Computed values

Calculations on Ni3S4 (Fd-3m, No. 227) with GGA-PBEsol yield a unit cell volume of 805.9 Å³ and a number of atoms in the cell of 56.
With r²SCAN, we obtain for Y4InTe3 (Pm-3m, No. 221) a unit cell volume of 236.4 Å³ and a number of atoms in the cell of 8.
With GGA-PBEsol, we obtain for In3Al3SbP2As3 (P31m, No. 157) a unit cell volume (12 atoms) of 304.6 Å³.
Calculations on ScOs2B (Cmcm, No. 63) with r²SCAN yield a unit cell volume (16 atoms) of 211.4 Å³ and a volume per atom of 13.21 Å³.
With r²SCAN+SOC, we obtain for SrLa2Hg3 (P4/mmm) a unit cell volume of 179.7 Å³, a number of atoms in the cell of 6 and a volume per atom of 29.94 Å³.
Calculations on SiO2 (C2) with PBE+D3 yield a unit cell volume (24 atoms) of 346.0 Å³ and a volume per atom of 14.42 Å³.
With LDA, we obtain for W (P6/mmm) a unit cell volume of 47.31 Å³, a number of atoms in the cell of 3 and a volume per atom of 15.77 Å³.
With r²SCAN+U, we obtain for Ti3Tc2O10 (I41md) a unit cell volume of 1286 Å³, a number of formula units Z of 8 and a volume per atom of 10.72 Å³.